DFT results

## Al2 Ni1 Ru1 (space group P4/mmm)
PBEsol results
elastic Debye temperature: 558.5 K

## Cr2 Mo1 Pt3 Rh6 (space group C2/m)
SevenNet-0 (machine-learned potential) results
elastic Debye temperature: 302.2 K

## Ba1 O9 Sc4 Sr2 (space group R3̄m)
PBEsol results
elastic Debye temperature: 490.4 K

## SnPtO4 (space group P2/m)
WC results
elastic Debye temperature: 434.9 K